First-principles data

orthorhombic vanadium monoxide (VO) in No. 59 was studied in HSE06, where its volume of the unit cell (Z = 2) equals 39.40 Å³.
tetragonal Ag15ZnGeP15N32 in No. 82 was studied in r2SCANh, where its unit cell volume equals 1407 Å³, its number of atoms in the cell equals 128 and its volume per atom equals 10.99 Å³.
Within PET-MAD-S 1.6 (machine-learned potential), Hg2AuBi in F-43m is found to have a volume of the unit cell of 383.4 Å³ and a number of formula units Z of 4.
Within HISS, rhombohedral HgIn4As4Se in No. 160 is found to have a unit cell volume (hexagonal axes) of 841.8 Å³ and a number of formula units Z of 3.
Within PBEsol, tetragonal BaRu2SbP in No. 107 is found to have a volume of the unit cell (Z = 2) of 215.7 Å³.
Within rev-vdW-DF2, tetragonal Ba2CuS2Br2 in No. 139 is found to have a unit-cell volume of 378.8 Å³ and a number of formula units Z of 2.
Within r2SCAN+rVV10, hexagonal CsMoCl3 (cesium molybdenum chloride) in No. 187 is found to have a cell volume of 264.1 Å³ and a number of atoms in the cell of 10.
Within PBEsol, monoclinic La6As2SbBiP2 in No. 12 is found to have a cell volume V of 717.1 Å³ and a number of atoms in the cell of 24.
Within r²SCAN, Sc3Zr3RhTe2 in P-62m is found to have a unit cell volume (9 atoms) of 192.9 Å³ and a volume per atom of 21.43 Å³.
monoclinic Sn3SiS8 in No. 5 was studied in PET-OMat-S (machine-learned potential), where its volume of the conventional unit cell equals 674.1 Å³, its number of atoms in the cell equals 24 and its volume per atom equals 28.09 Å³.
rhombohedral Cu-Al compound Cu4Al3 in No. 148 was studied in r²SCAN, where its unit cell volume (hexagonal axes, Z = 6) equals 530.0 Å³ and its volume per atom equals 12.62 Å³.
orthorhombic Mn2Ir3B2 (manganese iridium boride) in No. 65 was studied in r²SCAN, where its volume of the unit cell (14 atoms) equals 168.7 Å³ and its volume per atom equals 12.05 Å³.